{"compound": "film of P2₁/m Ir₄Si₅(100) on F-43m InAs(110)", "method": "r2SCAN+rVV10", "remark": "this method failed a lab check: work of separation", "ideal work of separation [J/m2]": 1.33}
{"compound": "TiN(001) on In2O3(11−20) (corundum structure)", "method": "r2SCAN+rVV10", "remark": "this method failed a lab check: a work of adhesion's change between two substrates", "ideal work of separation [J/m2]": 2.08, "work of adhesion (capped at twice the metal surface energy) [J/m2]": 2.08, "angle of contact [degrees]": 80}
{"compound": "film of Im-3m Fe(110) on I-42d CuInTe₂(110), fit 2", "method": "r2SCAN+rVV10", "remark": "this method failed a lab check: work of separation", "ideal work of separation [J/m2]": 1.94}
{"compound": "film of P6₃/mmc Ti(0001) on P-6m2 WN(0001)", "method": "r2SCAN+rVV10", "ideal work of separation [J/m2]": 7.32, "minimum distance across the interface d_min [angstrom]": 2.19, "contact potential difference V_CPD [eV]": -2.30}
{"compound": "film of F-43m AlAs(110) on P2₁/c Ba₃As₁₄(010)", "method": "r2SCAN+rVV10", "ideal work of separation [J/m2]": 0.518, "minimum distance across the interface d_min [angstrom]": 2.42, "interface dipole (ID) [eV]": -0.101}
{"compound": "film of AgMg(110) on TaN-terminated Ta₂N(10−11)", "method": "r2SCAN+rVV10", "ideal work of separation [J/m2]": 2.07, "work of adhesion (capped at twice the metal surface energy) [J/m2]": 2.07, "angle of contact [degrees]": 25, "interfacial separation [angstrom]": 2.09}
{"compound": "P6/mmm YCu5(0001) on Fm-3m CaF2(111)", "method": "r2SCAN+rVV10", "remark": "this method failed a lab check: work of separation", "ideal work of separation [J/m2]": 0.77}
{"compound": "film of Pca2₁ CoAsS(120) on I-42d CuInS₂(101)", "method": "r2SCAN+rVV10", "ideal work of separation [J/m2]": 0.915, "minimum distance across the interface d_min [angstrom]": 2.25, "interface dipole (ID) [eV]": -0.438}
{"compound": "film of P6₃/mmc AuSn(10-10) on F-43m CdS(110)", "method": "r2SCAN+rVV10", "remark": "this method failed a lab check: work of separation", "ideal work of separation [J/m2]": 0.96}
{"compound": "film of Pm-3m MgAu(110) on C2/m Hf₂Te(001)", "method": "r2SCAN+rVV10", "ideal work of separation [J/m2]": 1.17, "minimum distance across the interface d_min [angstrom]": 2.84, "contact potential difference V_CPD [eV]": 0.76}
{"compound": "Pmc21 ScAlN2(100) [wurtzite (11-20)] on I41/amd YPO4(110)", "method": "r2SCAN+rVV10", "ideal work of separation [J/m2]": 1.36, "minimum distance across the interface d_min [angstrom]": 1.89, "interface dipole (ID) [eV]": 0.112}
{"compound": "Cr(110) on ZrN(110) (rock salt structure)", "method": "r2SCAN+rVV10", "ideal work of separation [J/m2]": 4.05, "work of adhesion (capped at twice the metal surface energy) [J/m2]": 4.05, "angle of contact [degrees]": 73, "interfacial separation [angstrom]": 2.14}
{"compound": "film of Fm-3m PbSe(110) on P2/c InTaO₄(110)", "method": "r2SCAN+rVV10", "ideal work of separation [J/m2]": 0.66, "minimum distance across the interface d_min [angstrom]": 2.33, "interface dipole (ID) [eV]": -0.14}
{"compound": "film of V(110) on IrSi(011)", "method": "r2SCAN+rVV10", "remark": "this method failed its lab check", "ideal work of separation [J/m2]": 4.73, "work of adhesion (capped at twice the metal surface energy) [J/m2]": 4.73, "angle of contact [degrees]": 52}
{"compound": "film of Rh(001) on polar orthorhombic hafnia-type HfO₂(110)", "method": "r2SCAN+rVV10", "remark": "this method failed a lab check: a work of adhesion's change between two substrates", "ideal work of separation [J/m2]": 1.83, "work of adhesion (capped at twice the metal surface energy) [J/m2]": 1.83, "angle of contact [degrees]": 114}
{"compound": "C2/m NbSb2(10-1) on P63/mmc Zr2N2S(0001)", "method": "r2SCAN+rVV10", "remark": "this method failed a lab check: work of separation", "ideal work of separation [J/m2]": 0.44}
{"compound": "film of Pm-3m NdB₆(111) on Im-3m Li(110)", "method": "r2SCAN+rVV10", "ideal work of separation [J/m2]": 1.53, "minimum distance across the interface d_min [angstrom]": 2.23, "contact potential difference V_CPD [eV]": 0.93}
{"compound": "film of P4/mmm NbIr(101) on P4₂/mnm GeO₂(110)", "method": "r2SCAN+rVV10", "remark": "this method failed a lab check: work of separation", "ideal work of separation [J/m2]": 1.95}
{"compound": "Ag(001) on SrO-ended SrTiO3(001) (cubic perovskite structure)", "method": "r2SCAN+rVV10", "remark": "this method failed a lab check: a work of adhesion's change between two substrates", "ideal work of separation [J/m2]": 0.69, "work of adhesion (capped at twice the metal surface energy) [J/m2]": 0.69, "angle of contact [degrees]": 118}
{"compound": "film of C2/c Y₂SiO₅(10-1) on P6₃/mmc InGaO₃(10-10)", "method": "r2SCAN+rVV10", "ideal work of separation [J/m2]": 1.21, "minimum distance across the interface d_min [angstrom]": 1.88, "interface dipole (ID) [eV]": 1.01}
{"compound": "film of P4/mmm MnIr(110) on I4/mmm HfH₂(101)", "method": "r2SCAN+rVV10", "ideal work of separation [J/m2]": 3.54, "minimum distance across the interface d_min [angstrom]": 1.80, "contact potential difference V_CPD [eV]": 1.21}
{"compound": "film of P4/mbm YB₄(110) on P6₃/mmc Hf(10-10)", "method": "r2SCAN+rVV10", "ideal work of separation [J/m2]": 4.20, "minimum distance across the interface d_min [angstrom]": 2.33, "contact potential difference V_CPD [eV]": 0.77}
{"compound": "film of Fddd TiSi₂(001) on I4/mmm SnF₄(001)", "method": "r2SCAN+rVV10", "remark": "this method failed a lab check: work of separation", "ideal work of separation [J/m2]": 1.56}
{"compound": "film of Fm-3m CaF₂(111) on Pnma SrY₂O₄(001)", "method": "r2SCAN+rVV10", "ideal work of separation [J/m2]": 1.05, "minimum distance across the interface d_min [angstrom]": 2.22, "interface dipole (ID) [eV]": -0.215}
{"compound": "film of P6₃/mmc Zr(0001) on Im-3m Na(110), fit 3", "method": "r2SCAN+rVV10", "ideal work of separation [J/m2]": 1.24, "minimum distance across the interface d_min [angstrom]": 3.22, "contact potential difference V_CPD [eV]": 1.45}
{"compound": "film of P-42₁c Pd₄S(100) on Pbcn CaNb₂O₆(100)", "method": "r2SCAN+rVV10", "remark": "this method failed a lab check: work of separation", "ideal work of separation [J/m2]": 1.24}
{"compound": "film of P-3m1 Ag₂F(10-10) on Pnma Sb₂Se₃(100)", "method": "r2SCAN+rVV10", "remark": "this method failed a lab check: work of separation", "ideal work of separation [J/m2]": 0.61}
{"compound": "Fm-3m Pt(111) on P6/mmm NbB2(0001), fit 2", "method": "r2SCAN+rVV10", "ideal work of separation [J/m2]": 5.89, "minimum distance across the interface d_min [angstrom]": 2.50, "contact potential difference V_CPD [eV]": 1.25}
{"compound": "film of I-42d CuBSe₂(101) on Pnma Ba₃GeO(010)", "method": "r2SCAN+rVV10", "ideal work of separation [J/m2]": 1.22, "minimum distance across the interface d_min [angstrom]": 1.85, "interface dipole (ID) [eV]": 1.83}
{"compound": "P63/mmc Hf2S(0001) on Pnma Cr3C(010)", "method": "r2SCAN+rVV10", "ideal work of separation [J/m2]": 4.94, "minimum distance across the interface d_min [angstrom]": 2.43, "contact potential difference V_CPD [eV]": -0.334}
{"compound": "film of P-31c Ti₃O(0001) on Fm-3m MgS(100)", "method": "r2SCAN+rVV10", "remark": "this method failed a lab check: work of separation", "ideal work of separation [J/m2]": 1.76}
{"compound": "Im-3m Ta(110) on R-3m Sb2Te3(0001)", "method": "r2SCAN+rVV10", "remark": "this method failed a lab check: work of separation", "ideal work of separation [J/m2]": 2.72}